Computed values

ScPd5Cu2 [Pbam] | DFT-r2SCAN | energy above hull: 60 meV/atom | cohesive energy: 4.47 eV/atom | states at Fermi level: 0.25 per eV per atom | unenhanced Sommerfeld coefficient: 4.80 mJ/(mol K²) | density: 10.03 g/cm³
Ir4Rh5Ni [P4/mmm], (110) surface, 3.8 Å film | PBEsol+DMFT | electronic heat capacity coefficient γ: 71.62 mJ/(mol K²)
tetragonal AlCoFe2C [No. 123] | PBEsol+DMFT | electronic heat capacity coefficient γ: 29.100 mJ/(mol K²)
monoclinic AlRu2La2 [No. 15] | DFT-r2SCAN | energy above hull: 42 meV/atom | cohesive energy: 5.24 eV/atom | states at Fermi level: 0.39 per eV per atom | unenhanced Sommerfeld coefficient: 4.60 mJ/(mol K²) | density: 7.56 g/cm³
HfTiZrSn [P4mm], on the lattice of HfTiNbSn | PBEsol+DMFT | electronic heat capacity coefficient γ: 12.636 mJ/(mol K²)
L10 CuNi [No. 123] | DFT-r2SCAN | energy above hull: 80 meV/atom | cohesive energy: 4.19 eV/atom | states at Fermi level: 0.92 per eV per atom | unenhanced Sommerfeld coefficient: 4.34 mJ/(mol K²) | density: 9.32 g/cm³
cubic Laves phase Cr2Ta | PBEsol+DMFT | electronic heat capacity coefficient γ: 8.856 mJ/(mol K²)
tetragonal Ir9RhNb2 [No. 123] | DFT-r2SCAN | energy above hull: 42 meV/atom | cohesive energy: 7.29 eV/atom | states at Fermi level: 0.73 per eV per atom | unenhanced Sommerfeld coefficient: 20.6 mJ/(mol K²) | density: 19.13 g/cm³ | formation energy with spin-orbit coupling: -0.423 eV/atom
cubic Ir7Mg4As6 [No. 229] | DFT-r2SCAN | vibrational entropy (50 K): 63 J/(mol K) | vibrational entropy (100 K): 197 J/(mol K) | vibrational entropy (200 K): 423 J/(mol K) | vibrational entropy (298 K): 578 J/(mol K) | vibrational entropy (600 K): 864 J/(mol K) | vibrational entropy (1000 K): 1080 J/(mol K)
rock-salt SrO [Fm-3m] | first-order quasi-harmonic phonons in HSE06 (with r²SCAN's k-mesh correction) | mean linear thermal expansion at 300 K by HSE06: 13.1 10⁻⁶/K | mean linear thermal expansion from 300 to 1000 K by HSE06: 14.0 10⁻⁶/K | mean Grüneisen parameter at 300 K by HSE06: 1.64 | thermal pressure coefficient at 300 K by HSE06: 3.56 MPa/K | Reuss bulk modulus at 300 K by HSE06: 87.8 GPa | heat capacity at constant pressure at 300 K by HSE06: 45.8 J/(mol K) [observed: linear thermal expansion coefficient = 13.1 10⁻⁶/K, Grüneisen parameter = 1.74, bulk modulus = 84.4 GPa (240 K, from single-crystal elastic constants), heat capacity = 45.41 J/(mol K) (298.15 K)]
rhombohedral ScCoCa3O6 [No. 167] | r²SCAN+U | vibrational entropy (50 K): 4 J/(mol K) | vibrational entropy (100 K): 33 J/(mol K) | vibrational entropy (200 K): 116 J/(mol K) | vibrational entropy (298 K): 191 J/(mol K) | vibrational entropy (600 K): 359 J/(mol K) | vibrational entropy (1000 K): 493 J/(mol K)
ZrFe4As2 [P42/mnm] | DFT-r2SCAN | energy above hull: 71 meV/atom | cohesive energy: 4.65 eV/atom | states at Fermi level: 0.57 per eV per atom | unenhanced Sommerfeld coefficient: 9.45 mJ/(mol K²) | density: 7.81 g/cm³
cubic Ru6Hf2B [No. 225] | DFT-r2SCAN | energy above hull: 87 meV/atom | cohesive energy: 6.71 eV/atom | states at Fermi level: 1.08 per eV per atom | unenhanced Sommerfeld coefficient: 22.86 mJ/(mol K²) | density: 12.64 g/cm³ | formation energy with spin-orbit coupling: -0.417 eV/atom
tetragonal AlZr2Cd [No. 123] | DFT-PBEsol | lowest optical phonon at the zone centre (negative if imaginary): 95.32 cm⁻¹ | mean linear thermal expansion coefficient at 300 K: 10.03 10⁻⁶/K | mean Grüneisen parameter at 300 K: 1.529 | heat capacity at constant pressure at 300 K: 96.72 J/(mol K) | entropy at 298.15 K: 134.28 J/(mol K)
Nb3W5 [Im-3m], -3.6% biaxial strain in the (001) plane | PBEsol+DMFT | electronic heat capacity coefficient γ: 8.384 mJ/(mol K²)
rhombohedral Co12NdB6 [No. 166] | DFT-r2SCAN | energy above hull: 0.0 meV/atom | states at Fermi level: 0.55 per eV per atom | unenhanced Sommerfeld coefficient: 24.7 mJ/(mol K²) | density: 8.10 g/cm³ | net moment without 4f moments: 9.6 μB per formula unit
tetragonal Mg3Ca2Ba [No. 123] | DFT-r2SCAN | energy above hull: 37 meV/atom | cohesive energy: 1.95 eV/atom | states at Fermi level: 0.95 per eV per atom | unenhanced Sommerfeld coefficient: 13.38 mJ/(mol K²) | density: 2.32 g/cm³
Y2MnPdO6 [P21/c] | r²SCAN+U | isochoric heat capacity (50 K): 27 J/(mol K) | isochoric heat capacity (100 K): 79 J/(mol K) | isochoric heat capacity (200 K): 159 J/(mol K) | isochoric heat capacity (298 K): 198 J/(mol K) | isochoric heat capacity (600 K): 235 J/(mol K) | isochoric heat capacity (1000 K): 244 J/(mol K)
A-site-ordered perovskite Mn4Cu3LaO12 | r²SCAN+U | energy above hull: 5 meV/atom | states at Fermi level: 0.17 per eV per atom | unenhanced Sommerfeld coefficient: 8.2 mJ/(mol K²) | density: 6.28 g/cm³
Sc3Zr2Co2 [C2/m] | PBEsol+DMFT | electronic heat capacity coefficient γ: 19.999 mJ/(mol K²)
monoclinic Al28Cr8Y3 [No. 12] | DFT-r2SCAN | energy above hull: 53 meV/atom | cohesive energy: 3.85 eV/atom | states at Fermi level: 0.36 per eV per atom | unenhanced Sommerfeld coefficient: 33.1 mJ/(mol K²) | density: 3.75 g/cm³
tetragonal AlIn3Ti12 [No. 123] | DFT-r2SCAN | energy above hull: 19 meV/atom | cohesive energy: 4.39 eV/atom | states at Fermi level: 0.71 per eV per atom | unenhanced Sommerfeld coefficient: 26.9 mJ/(mol K²) | density: 5.37 g/cm³
tetragonal Pb2RuLiO6 [No. 87] | PBEsol+DMFT | electronic heat capacity coefficient γ: 13.95 mJ/(mol K²)
tetragonal In3Pt12Hf [No. 123] | DFT-r2SCAN | energy above hull: 0.0 meV/atom | cohesive energy: 5.74 eV/atom | states at Fermi level: 0.66 per eV per atom | unenhanced Sommerfeld coefficient: 24.6 mJ/(mol K²) | density: 18.41 g/cm³ | formation energy with spin-orbit coupling: -0.604 eV/atom